Calculated properties

Q: What does r²SCAN+rVV10 give for hexagonal hafnium aluminum carbide Hf4AlC2 (space group P63/mmc, #194)?
A: The density is 11.09 g/cm³, the energy above competing phases is 61 meV/atom, the cohesive energy is 7.36 eV/atom and the states at Fermi level is 0.32 per eV per atom.

Task: estimate the PBEsol result for orthorhombic Cs2SnBrCl3I2 (space group Aem2, #39).
Answer: hole mass (harmonic mean over directions) 0.732 m_e and energy relative to the Fmm2 order 4.211 meV/atom